Calculated properties

Crystal & Space group & Theory & Unit cell volume [Å³] & Number of atoms in the cell \\
\hline
GaInSc2Se6 & P-3m1, #164 & AM05 & 259.2 & 10 \\